First-principles data

- potassium calcium trifluoride (Pnma), positive charge carriers (holes): r²SCAN with spin–orbit coupling (remark: The holes are so heavy that they may hop rather than move in bands, which the calculation assumes) thermopower at 900 K for a doping level of 1e+18 cm⁻³ 979 μV K⁻¹, thermopower at 900 K for a doping level of 1e+19 cm⁻³ 781 μV K⁻¹, thermopower at 900 K for a doping level of 1e+20 cm⁻³ 582 μV K⁻¹, thermopower at 900 K for a doping level of 1e+21 cm⁻³ 384 μV K⁻¹
- Y₈ON (C2), 1/1 SL: DFT-r2SCAN mean O–neighbor distance (4 nearest neighbors) 2.193 Å, mean N–neighbor distance (4 nearest neighbors) 2.192 Å
- rock-salt zinc(II) oxide (Fm3̄m): DFT-r2SCAN hole Fröhlich polaron binding energy 174 meV, Fröhlich binding energy for electrons 73 meV
- TiGa₃ on an AlN(101̄0) substrate: DFT-r2SCAN interfacial energy σ 2.12 J/m^2
- amorphous Zn₀.₅₄Hf₀.₁₉In₀.₁₆Ge₀.₁₁Ox: r²SCAN with HSE06's shift (remark: a learned potential made the glass) n at 633 nm 2.002
- Li₃O (Pmmn): DFT-r2SCAN ΔH_f -1.47 eV per atom
- BaAgCd₂F₈ (P1̄): DFT-r2SCAN ΔH_f -2.56 eV per atom
- double perovskite Sr₂YSbO₆, vacant Y site, growth conditions most conducive to defect formation: r²SCAN with HSE06 band edges energy of formation for net charge +3 with the electron chemical potential at the VBM 1.64 eV, energy of formation for net charge +2 with the electron chemical potential at the VBM 2.76 eV, energy of formation for net charge +1 with the electron chemical potential at the VBM 3.75 eV, energy of formation for net charge 0 with the electron chemical potential at the VBM 5.07 eV, energy of formation for net charge -2 with the electron chemical potential at the VBM 7.76 eV, energy of formation for net charge -3 with the electron chemical potential at the VBM 9.56 eV
- germanium monotelluride (P3m1): r²SCAN+rVV10 optical dielectric constant (real part, 633 nm) 15, dielectric loss factor ε″ at 633 nm wavelength 5.8
- Zr6TiBi2 (P-62m): PET-OMAD-S (machine-learned potential) C44 55.76 GPa, VRH Poisson's ratio 0.322
- Cu₂Ga₂Te₃Se (C2), absolute temperature 300 K: r²SCAN+rVV10 phonon frequency below which 50% of the heat is carried for a grain size of 100 nm 48 cm⁻¹, phonon frequency below which 90% of the heat is carried for a grain size of 100 nm 97 cm⁻¹
- Ca₄SiP₄ (P4̄3n): r²SCAN shifted to the HSE06 gap absorption coefficient at 589 nm from direct transitions 0.43 per μm, maximum theoretical PV efficiency for a 0.5-micrometer-thick absorber (direct absorption only) 17.6 %